monoclinic Pb2Ti4O9F2 (C2/m) by r2SCAN → isochoric heat capacity (50 K) 63 J/(mol K), isochoric heat capacity (100 K) 151 J/(mol K), isochoric heat capacity (200 K) 275 J/(mol K), isochoric heat capacity (298 K) 335 J/(mol K), isochoric heat capacity (600 K) 396 J/(mol K), isochoric heat capacity (1000 K) 413 J/(mol K)
orthorhombic ZnInON (Pmc2_1) by r2SCAN → isochoric heat capacity (50 K) 17.6 J/(mol K), isochoric heat capacity (100 K) 38.0 J/(mol K), isochoric heat capacity (200 K) 64.8 J/(mol K), isochoric heat capacity (298 K) 79.6 J/(mol K), isochoric heat capacity (600 K) 93.6 J/(mol K), isochoric heat capacity (1000 K) 97.6 J/(mol K)
AgCuVO4 (I-4) by r2SCAN → isochoric heat capacity (50 K) 38.5 J/(mol K), isochoric heat capacity (100 K) 73.5 J/(mol K), isochoric heat capacity (200 K) 114.1 J/(mol K), isochoric heat capacity (298 K) 136.5 J/(mol K), isochoric heat capacity (600 K) 161.7 J/(mol K), isochoric heat capacity (1000 K) 169.4 J/(mol K)
NaPdPS4 (I4/mcm) by r2SCAN → isochoric heat capacity (50 K) 46.2 J/(mol K), isochoric heat capacity (100 K) 88.9 J/(mol K), isochoric heat capacity (200 K) 133.0 J/(mol K), isochoric heat capacity (298 K) 151.2 J/(mol K), isochoric heat capacity (600 K) 168.0 J/(mol K), isochoric heat capacity (1000 K) 172.2 J/(mol K)
tetragonal AgAu2O4 (I4_1/a) by r2SCAN → isochoric heat capacity (50 K) 32.9 J/(mol K), isochoric heat capacity (100 K) 67.2 J/(mol K), isochoric heat capacity (200 K) 112.0 J/(mol K), isochoric heat capacity (298 K) 137.2 J/(mol K), isochoric heat capacity (600 K) 163.1 J/(mol K), isochoric heat capacity (1000 K) 170.1 J/(mol K)
trigonal Bi3TeS2 (P-3m1) by r2SCAN+rVV10 → isochoric heat capacity (50 K) 76.8 J/(mol K), isochoric heat capacity (100 K) 118.2 J/(mol K), isochoric heat capacity (200 K) 139.8 J/(mol K), isochoric heat capacity (298 K) 145.2 J/(mol K), isochoric heat capacity (600 K) 148.8 J/(mol K), isochoric heat capacity (1000 K) 149.4 J/(mol K)
monoclinic ScGa2AlO6 (C2/c) by r2SCAN → isochoric heat capacity (50 K) 15 J/(mol K), isochoric heat capacity (100 K) 58 J/(mol K), isochoric heat capacity (200 K) 133 J/(mol K), isochoric heat capacity (298 K) 178 J/(mol K), isochoric heat capacity (600 K) 227 J/(mol K), isochoric heat capacity (1000 K) 241 J/(mol K)
B20 CoSi by r2SCAN → isochoric heat capacity (50 K) 3.0 J/(mol K), isochoric heat capacity (100 K) 16.0 J/(mol K), isochoric heat capacity (200 K) 34.8 J/(mol K), isochoric heat capacity (298 K) 42.0 J/(mol K), isochoric heat capacity (600 K) 47.8 J/(mol K), isochoric heat capacity (1000 K) 49.0 J/(mol K); vs observed: heat capacity 43.6 J/(mol K) (298 K)